Calculated properties

quadruple perovskite SmCu3Mn4O12
functional: r²SCAN+U
interband ε_2 at 3 eV: 6.1
interband ε_2 at 5 eV: 6.2

YMg2Au8 (space group No. 12)
functional: DFT-r2SCAN
interband ε_2 at 0.5 eV: 68
interband ε_2 at 0.75 eV: 54
interband ε_2 at 1 eV: 51
interband ε_2 at 1.25 eV: 42
interband ε_2 at 1.5 eV: 31
interband ε_2 at 2 eV: 18

MgPd6Si4 (space group No. 187)
functional: DFT-r2SCAN
interband ε_2 at 3 eV: 15
interband ε_2 at 5 eV: 6.8

Ba2Pd6GeB (space group No. 166)
functional: DFT-r2SCAN
interband ε_2 at 3 eV: 9.4
interband ε_2 at 5 eV: 5.8

Co2AsTe (space group No. 187)
functional: DFT-r2SCAN
interband ε_2 at 0.5 eV: 126
interband ε_2 at 0.75 eV: 48
interband ε_2 at 1 eV: 27
interband ε_2 at 1.25 eV: 22
interband ε_2 at 1.5 eV: 28
interband ε_2 at 2 eV: 18

Y3Rh5Si2 (space group P4/mbm)
functional: DFT-r2SCAN
interband ε_2 at 0.5 eV: 76
interband ε_2 at 0.75 eV: 47
interband ε_2 at 1 eV: 28
interband ε_2 at 1.25 eV: 21
interband ε_2 at 1.5 eV: 17
interband ε_2 at 2 eV: 13

Y2AuIn8 (space group No. 123)
functional: DFT-r2SCAN
interband ε_2 at 0.5 eV: 124
interband ε_2 at 0.75 eV: 63
interband ε_2 at 1 eV: 42
interband ε_2 at 1.25 eV: 36
interband ε_2 at 1.5 eV: 32
interband ε_2 at 2 eV: 26

Ti6VTe2 (space group No. 189)
functional: DFT-r2SCAN
interband ε_2 at 3 eV: 18
interband ε_2 at 5 eV: 8.0

Sn6Se5S (space group C2/m)
functional: r²SCAN+rVV10
interband ε_2 at 3 eV: 18
interband ε_2 at 5 eV: 4.4

La4PdSe2S (space group No. 10)
functional: r²SCAN+rVV10
interband ε_2 at 3 eV: 5.3
interband ε_2 at 5 eV: 7.3

CuGe3P4 (space group No. 31)
functional: DFT-r2SCAN
interband ε_2 at 0.5 eV: 6.7
interband ε_2 at 0.75 eV: 6.6
interband ε_2 at 1 eV: 6.7
interband ε_2 at 1.25 eV: 3.4
interband ε_2 at 1.5 eV: 3.0
interband ε_2 at 2 eV: 8.3

LaMgSn (space group P4/nmm)
functional: DFT-r2SCAN
interband ε_2 at 0.5 eV: 17
interband ε_2 at 0.75 eV: 15
interband ε_2 at 1 eV: 19
interband ε_2 at 1.25 eV: 16
interband ε_2 at 1.5 eV: 14
interband ε_2 at 2 eV: 22

LaSc3Au2 (space group Pmc21)
functional: DFT-r2SCAN
interband ε_2 at 0.5 eV: 55
interband ε_2 at 0.75 eV: 37
interband ε_2 at 1 eV: 35
interband ε_2 at 1.25 eV: 30
interband ε_2 at 1.5 eV: 26
interband ε_2 at 2 eV: 15

Mg2PdGa6 (space group No. 12)
functional: DFT-r2SCAN
interband ε_2 at 0.5 eV: 89
interband ε_2 at 0.75 eV: 75
interband ε_2 at 1 eV: 51
interband ε_2 at 1.25 eV: 49
interband ε_2 at 1.5 eV: 42
interband ε_2 at 2 eV: 29

Ca2Zn6Ge3 (space group No. 189)
functional: DFT-r2SCAN
interband ε_2 at 0.5 eV: 10
interband ε_2 at 0.75 eV: 14
interband ε_2 at 1 eV: 23
interband ε_2 at 1.25 eV: 15
interband ε_2 at 1.5 eV: 15
interband ε_2 at 2 eV: 19

Ba2CuZn3Sn4 (space group No. 115)
functional: DFT-r2SCAN
interband ε_2 at 0.5 eV: 80
interband ε_2 at 0.75 eV: 30
interband ε_2 at 1 eV: 15
interband ε_2 at 1.25 eV: 11
interband ε_2 at 1.5 eV: 13
interband ε_2 at 2 eV: 19

Rh4Pt3Cu (space group No. 12)
functional: DFT-r2SCAN
interband ε_2 at 0.5 eV: 306
interband ε_2 at 0.75 eV: 166
interband ε_2 at 1 eV: 85
interband ε_2 at 1.25 eV: 55
interband ε_2 at 1.5 eV: 40
interband ε_2 at 2 eV: 25

protactinium(IV) oxide (space group No. 225)
functional: DFT-r2SCAN
interband ε_2 at 0.5 eV: 18
interband ε_2 at 0.75 eV: 29
interband ε_2 at 1 eV: 16
interband ε_2 at 1.25 eV: 8.4
interband ε_2 at 1.5 eV: 6.2
interband ε_2 at 2 eV: 1.3

La3Au2Zn2Si4 (space group No. 71)
functional: DFT-r2SCAN
interband ε_2 at 0.5 eV: 30
interband ε_2 at 0.75 eV: 30
interband ε_2 at 1 eV: 22
interband ε_2 at 1.25 eV: 22
interband ε_2 at 1.5 eV: 20
interband ε_2 at 2 eV: 21

Y2Ga2Al (space group No. 127)
functional: DFT-r2SCAN
interband ε_2 at 3 eV: 13
interband ε_2 at 5 eV: 7.8

Hf3Cu4Zn2 (space group No. 12)
functional: DFT-r2SCAN
interband ε_2 at 3 eV: 9.9
interband ε_2 at 5 eV: 6.9

BaMg2Sn4 (space group No. 71)
functional: DFT-r2SCAN
interband ε_2 at 0.5 eV: 21
interband ε_2 at 0.75 eV: 14
interband ε_2 at 1 eV: 8.9
interband ε_2 at 1.25 eV: 11
interband ε_2 at 1.5 eV: 16
interband ε_2 at 2 eV: 24

Mg2RuIn (space group No. 44)
functional: DFT-r2SCAN
interband ε_2 at 3 eV: 22
interband ε_2 at 5 eV: 9.1

Sc3CuSi3 (space group No. 12)
functional: DFT-r2SCAN
interband ε_2 at 3 eV: 13
interband ε_2 at 5 eV: 10